junction between SrTiO3 and K0.5Na0.5NbO3, coherently strained to (001)-oriented LSAT
functional: a dielectric-dependent hybrid with spin–orbit coupling
remark: this method failed a lab check: barrier for electrons
conduction band offset (K0.5Na0.5NbO3 relative to SrTiO3): -0.571 eV